Crystal, Space group, measured, Functional, Remark, Energy of formation [eV/atom]
C8H10Br2CdN6O2, "P-1, No. 2", -, r2SCAN+rVV10, -, -0.4
KLiAl2I8, "P-3, No. 147", -, r2SCAN+rVV10, -, -1.0
RbLi6NpO6, "R-3m, No. 166", -, r2SCAN, -, -2.4
GaPTeSe3, "P1, No. 1", -, r2SCAN+rVV10, -, -0.3
NaBC, "P6_3/mmc, No. 194", -, r2SCAN+rVV10, -, -0.1
Fe2Ni2Al, "R-3m, No. 166", -, PBEsol, -, -0.2
Sr2LaSi6, "P6/mmm, No. 191", -, r2SCAN, -, -0.5
BiSbF8, P21/m, -, r2SCAN+rVV10, -, -2.6
C16H13N3O5S, "P-1, No. 2", -, r2SCAN+rVV10, -, -0.2
Y2SnN2, I4/mmm, -, HSE06, doubtful: it includes the strain energy of another functional's geometry, -1.2
Fr2NaMnH6, "P-3m1, No. 164", -, r2SCAN, -, -0.2
CrOCl, "Pmmn, No. 59", formation enthalpy = -566.47 kJ/mol (298 K), r2SCAN, -, -2.0
RbNpSe2, "R-3m, No. 166", -, r2SCAN+rVV10, -, -1.8
VMoPtNi, Pmmm, -, PET-OMat-S (machine-learned potential), -, -0.3
CrCo4, "I4/m, No. 87", -, r2SCAN, doubtful: it includes the strain energy of another functional's geometry, 0.2
YScCu, I4mm, -, SevenNet-l3i5 (machine-learned potential), -, -0.2
Ce2AuSi3, "P-6m2, No. 187", -, r2SCAN, -, -0.8
Li2RhF6, "P4_2/mnm, No. 136", -, r2SCAN, -, -2.4
YbAuIn, "P-62m, No. 189", -, r2SCAN, -, -0.8
Hg2Ge2P3As, "C2, No. 5", -, N12, -, 0.0
rock salt RbBr, "Fm-3m, No. 225", formation enthalpy = -93.5 kcal/mol (298 K), r2SCANh, -, -2.0
Al4NAs2Sb, I-4, -, r2SCAN, -, -0.6
CrNi6Zn, "P4/mmm, No. 123", -, r2SCAN, -, -0.1
HfTiSe2Te2, "Pm, No. 6", -, r2SCAN+D3(BJ), -, -1.2